Compound, Space group, System, Functional, Remark, Result
MgAgSb (magnesium silver antimonide), "Pnma, No. 62", -, r2SCAN, -, 4d-projected local density of states at the Fermi level per eV per silver atom 0.017; 5s-projected local density of states at the Fermi level per eV per antimony atom 0.002; 5p-projected local density of states at the Fermi level per eV per antimony atom 0.13
Bi14Mo5O36, "C2, No. 5", "lead substitutional on bismuth (Pb(Bi)), 4c position, (x, y, z) = (0.24, 0.0, 0.81), growth chemical potentials minimizing the defect's E_form", r2SCAN with HSE06 band edges, -, midgap formation energy 0.35 eV
RbKCuBr4, P21/m, -, r2SCAN+U+rVV10, -, E_above_hull 19 meV atom⁻¹; volumetric mass density 3.80 g/cm³
SrAg2ZnAl, "Imm2, No. 44", -, r2SCAN, -, elastic shear modulus 16.5 GPa; elastic modulus (E) 45.4 GPa; Poisson's ratio (μ) 0.37; volumetric mass density 5.99 g/cm³; bulk modulus B 59.5 GPa; universal anisotropy index A^U 0.65
Sb2Te2S, "R-3m, No. 166", -, r2SCAN + SOC, "The undoped crystal's own electrons and holes change the coefficient by 10 μV/K or more up to 10¹⁸ per cm³ at 300 K, up to 10¹⁹ at 600 K and up to 10¹⁹ at 900 K, and the second set's often at heavier doping and lower temperature too. Those values hang on the gap, and on giving electrons and holes the same relaxation time. r2SCAN usually makes a gap too narrow. HSE06 gives these bands a gap of 0.15 eV", intrinsic electrical conductivity in the a direction divided by the relaxation time at 600 K 0.62 ×10¹⁸ per Ω m s; intrinsic electrical conductivity in the a direction divided by the relaxation time at 900 K 1.9 ×10¹⁸ per Ω m s; intrinsic electrical conductivity in the c direction divided by the relaxation time at 600 K 0.24 ×10¹⁸ per Ω m s; intrinsic electrical conductivity in the c direction divided by the relaxation time at 900 K 0.66 ×10¹⁸ per Ω m s
Mg4PdBi, "C2/c, No. 15", -, r2SCAN+SOC, doubtful: it includes the strain energy of another functional's geometry, heat of formation -0.3 eV/atom
C15H13BrCl2N2O3, "P-1, No. 2", -, r2SCAN+rVV10, -, CBM effective mass 12.00 m_e
Y2Ag3GeTe6, "C2/m, No. 12", -, r2SCAN+rVV10, -, heat of formation -0.7 eV/atom
Al5C3N(0001)/NiO(100) heterojunction, -, -, r2SCAN+rVV10 with HSE06 band edges, -, valence band lineup (Al5C3N measured from NiO) 1.23 eV; conduction band lineup (Al5C3N measured from NiO) -1.09 eV
P63/mmc C(0001) on P-3m1 MgCl2(0001), -, -, r2SCAN+rVV10, this method failed a lab check: work of separation, work of separation (WoS) 0.281 J/m²
Fm-3m Pd(111) on Fd-3m ZrW2(111), -, -, r2SCAN+rVV10, -, work of separation (WoS) 5.59 J/m²; shortest interatomic distance across the interface 2.66 Å; work function difference (Pd minus ZrW2) 0.317 eV
Mg2Ni6BC, "Fm-3m, No. 225", -, r2SCAN, -, density of states at the Fermi level 0.81 per eV per atom
ilmenite NaSbO3, R-3, electrons, r2SCAN + SOC, -, thermoelectric power at 600 K and a carrier density of 1e+18 cm⁻³ -472 uV/K; thermoelectric power at 600 K and a carrier density of 1e+19 cm⁻³ -277 uV/K; thermoelectric power at 600 K and a carrier density of 1e+20 cm⁻³ -110 uV/K
(1 0 0)-oriented ullmannite-type IrSbS surface, -, "top layer SbS, then Ir", r2SCAN, -, outward shift δz of outer S atoms with respect to mid-slab -0.12 Å; outward shift δz of outer Sb atoms with respect to mid-slab 0.06 Å
Ti2V2Co, "I4/mmm, No. 139", -, r2SCAN, the magnetic order is undecided, largest local moment 1.19 μB; spontaneous magnetization 0.00 T; absolute value of the spin polarization at EF 0.00 %; energy change from FM to the most stable non-FM ordering -3 meV per magnetic atom
TlLaBr4, "C2/c, No. 15", -, r2SCAN+rVV10 shifted to the HSE06 gap, -, refractive index at 589 nm at 25° to the c axis 1.87; n(589 nm) at 48° from the a axis 1.92; refractive index along the b axis at 589 nm 1.96